Calculated properties

Calculations on LaAu2Al3 (P6/mmm) with r2SCAN yield a cell volume V of 118.0 Å³ and a number of formula units Z of 1.
With r2SCAN, we obtain for orthorhombic UBa2O3N (Immm, no. 71) a volume of the unit cell (Z = 2) of 259.1 Å³.
With PET-OMat-S (machine-learned potential), we obtain for monoclinic PdTi2Hf4Sb (Pm, no. 6) a volume of the conventional unit cell (Z = 1) of 156.9 Å³.
Calculations on GeScBiTe4 (Cccm) with r2SCAN yield a conventional cell volume of 883.9 Å³ and a number of atoms in the cell of 28.
Calculations on tetragonal GaCu2BS4 (I-4, no. 82) with PET-OMAD-S+D3(BJ) (machine-learned potential) yield a unit cell volume (16 atoms) of 247.8 Å³ and a volume per atom of 15.49 Å³.
Calculations on orthorhombic ZnCdMg2Te4 (Amm2, no. 38) with r²SCAN+D3(BJ) yield a cell volume of 515.4 Å³, a number of formula units Z of 2 and a volume per atom of 32.21 Å³.
With r2SCAN, we obtain for orthorhombic InAu4Y (Cmmm, no. 65) a unit cell volume of 250.6 Å³, a number of atoms in the cell of 12 and a volume per atom of 20.88 Å³.
With PBE, we obtain for trigonal strontium magnesium niobate (Sr3MgNb2O9) (P-3m1, no. 164) a unit cell volume (Z = 1) of 197.4 Å³.
With HSE06, we obtain for trigonal NaKAsH (P3m1, no. 156) a conventional cell volume of 99.66 Å³ and a number of formula units Z of 1.
Calculations on tetragonal LaBa2O3F (P4/nmm, no. 129) with PBEsol yield a unit cell volume of 282.1 Å³, a number of atoms in the cell of 14 and a volume per atom of 20.15 Å³.
Calculations on YZn2Ga (Amm2) with r2SCAN yield a unit cell volume of 291.0 Å³ and a number of formula units Z of 4.
Calculations on fcc cobalt metal with r2SCAN yield a unit cell volume of 43.39 Å³ and a number of atoms in the cell of 4.
Calculations on beta-SnSe (Cmcm) with r²SCAN+rVV10 yield a cell volume (Z = 4) of 211.7 Å³ and a volume per atom of 26.46 Å³.
Calculations on LaZn4Pd (F-43m) with TM yield a volume of the conventional unit cell of 409.7 Å³ and a number of atoms in the cell of 24.
With PET-OMat-S (machine-learned potential), we obtain for CsNa2TlCl4 (P2/m) a volume of the unit cell of 244.1 Å³, a number of formula units Z of 1 and a volume per atom of 30.51 Å³.
With r²SCANh, we obtain for Li8TcO6 (R-3) a unit cell volume (hexagonal axes) of 374.0 Å³ and a number of atoms in the cell of 45.
Calculations on monoclinic SnTiSe2Te2 (P2/m, no. 10) with r²SCAN+D3(BJ) yield a unit cell volume (6 atoms) of 165.1 Å³.
Calculations on MoBr3 (Pmmn) with PET-OMat (a learned potential that was trained on PBE), at its own relaxed structure and not DFT's (remark: in space group P6_3/mcm) yield a volume of the unit cell of 570.4 Å³ and a number of atoms in the cell of 16.
Calculations on orthorhombic NiCo3B2 (Fmm2, no. 42) with SevenNet-0 (machine-learned potential) yield a unit cell volume (Z = 4) of 208.5 Å³ and a volume per atom of 8.685 Å³.
Calculations on rhombohedral In2PAs (R3m, no. 160) with PBE yield a unit cell volume (hexagonal axes) of 336.2 Å³ and a number of formula units Z of 3.
With r2SCAN, we obtain for orthorhombic Au3Lu (Pmmn, no. 59) a cell volume of 153.0 Å³ and a number of atoms in the cell of 8.
Calculations on cubic NiHoSb (F-43m, no. 216) with r²SCAN+rVV10 yield a unit cell volume of 245.3 Å³ and a number of atoms in the cell of 12.
Calculations on tetragonal Co6Fe (I4/mmm, no. 139) with r2SCAN yield a volume of the conventional unit cell of 155.4 Å³ and a number of atoms in the cell of 14.
With PBE, we obtain for orthorhombic BiAgSCl2 (Cmcm, no. 63) a unit cell volume (Z = 4) of 506.7 Å³.